## Ca2Ni3CuP4 (space group P-4m2)
DFT-r2SCAN results
3d orbital population per Ni atom (occupied states): 8.9
mean energy of the filled nickel 3d states measured from the Fermi level: -2.42 eV
3d orbital population per Cu atom (occupied states): 9.7
mean energy of the filled copper 3d states measured from the Fermi level: -3.53 eV
3p orbital population per P atom (occupied states): 4.1
mean energy of the filled phosphorus 3p states measured from the Fermi level: -4.22 eV

## orthorhombic SrAu<sub>5</sub>Sb<sub>2</sub> (space group Immm, #71)
DFT-r2SCAN results
5d orbital population per Au atom (occupied states): 9.7
mean energy of the filled gold 5d states measured from the Fermi level: -4.60 eV
5s orbital population per Sb atom (occupied states): 1.8
mean energy of the filled antimony 5s states measured from the Fermi level: -9.70 eV
5p orbital population per Sb atom (occupied states): 3.8
mean energy of the filled antimony 5p states measured from the Fermi level: -3.63 eV

## trigonal La<sub>4</sub>Pt<sub>2</sub>I<sub>3</sub> (space group P-3m1, #164)
r²SCAN+rVV10 results
5d orbital population per La atom (occupied states): 2.0
mean energy of the filled lanthanum 5d states measured from the Fermi level: -2.79 eV
4f orbital population per La atom (occupied states): 0.2
mean energy of the filled lanthanum 4f states measured from the Fermi level: -2.77 eV
5d orbital population per Pt atom (occupied states): 8.8
mean energy of the filled platinum 5d states measured from the Fermi level: -3.92 eV

## monoclinic Na<sub>3</sub>LiPa<sub>2</sub>S<sub>6</sub> (space group C2/m, #12)
DFT-r2SCAN results
6d orbital population per Pa atom (occupied states): 2.4
5f orbital population per Pa atom (occupied states): 1.8
normalized first moment of the occupied Pa 5f projected density of states about the VBM: -1.26 eV
3p orbital population per S atom (occupied states): 4.8
normalized first moment of the occupied S 3p projected density of states about the VBM: -3.46 eV

## SnP2Se3S3 (space group R3)
r²SCAN+rVV10 results
5s orbital population per Sn atom (occupied states): 1.3
normalized first moment of the occupied Sn 5s projected density of states about the VBM: -7.91 eV
5p orbital population per Sn atom (occupied states): 2.0
3p orbital population per P atom (occupied states): 3.0
4p orbital population per Se atom (occupied states): 4.3
normalized first moment of the occupied Se 4p projected density of states about the VBM: -2.38 eV

## orthorhombic HfRhIrPt (space group Pmmm, #47)
DFT-r2SCAN results
5d orbital population per Pt atom (occupied states): 8.8
mean energy of the filled platinum 5d states measured from the Fermi level: -3.99 eV

## monoclinic Ni<sub>4</sub>Zn<sub>5</sub>Ga (space group C2/m, #12)
DFT-r2SCAN results
3d orbital population per Ni atom (occupied states): 9.0
mean energy of the filled nickel 3d states measured from the Fermi level: -1.89 eV
3d orbital population per Zn atom (occupied states): 10
mean energy of the filled zinc 3d states measured from the Fermi level: -7.38 eV
4s orbital population per Ga atom (occupied states): 1.4
mean energy of the filled gallium 4s states measured from the Fermi level: -7.23 eV

## triclinic Ca<sub>2</sub>CoTe<sub>4</sub>O<sub>10</sub>Cl<sub>2</sub> (space group P-1, #2)
r²SCAN+U results
3d orbital population per Co atom (occupied states): 7.2
normalized first moment of the occupied Co 3d projected density of states about the VBM: -2.35 eV
5s orbital population per Te atom (occupied states): 1.4
normalized first moment of the occupied Te 5s projected density of states about the VBM: -8.56 eV
5p orbital population per Te atom (occupied states): 1.9
normalized first moment of the occupied Te 5p projected density of states about the VBM: -4.55 eV

## orthorhombic Ba<sub>3</sub>GaO (space group Pnma, #62)
r²SCAN+rVV10 results
5p orbital population per Ba atom (occupied states): 5.9
mean energy of the filled barium 5p states measured from the Fermi level: -13.80 eV
4s orbital population per Ga atom (occupied states): 1.6
mean energy of the filled gallium 4s states measured from the Fermi level: -5.22 eV
4p orbital population per Ga atom (occupied states): 3.2
mean energy of the filled gallium 4p states measured from the Fermi level: -0.55 eV

## Ba4CeIr3O12 (space group C2/m)
DFT-r2SCAN results
5d orbital population per Ir atom (occupied states): 6.6
mean energy of the filled iridium 5d states measured from the Fermi level: -3.83 eV
2p orbital population per O atom (occupied states): 4.9
mean energy of the filled oxygen 2p states measured from the Fermi level: -3.78 eV

## rhombohedral FrYTe<sub>2</sub> (space group R-3m, #166)
r²SCAN+rVV10 results
4d orbital population per Y atom (occupied states): 1.8
5s orbital population per Te atom (occupied states): 1.8
normalized first moment of the occupied Te 5s projected density of states about the VBM: -10.16 eV
5p orbital population per Te atom (occupied states): 4.9
normalized first moment of the occupied Te 5p projected density of states about the VBM: -1.61 eV

## cubic Ba<sub>4</sub>Ag<sub>6</sub>F<sub>19</sub> (space group I23, #197)
DFT-r2SCAN results
4d orbital population per Ag atom (occupied states): 9.4
mean energy of the filled silver 4d states measured from the Fermi level: -2.86 eV
5p orbital population per Ba atom (occupied states): 6.0
mean energy of the filled barium 5p states measured from the Fermi level: -10.61 eV
2p orbital population per F atom (occupied states): 5.7
mean energy of the filled fluorine 2p states measured from the Fermi level: -3.62 eV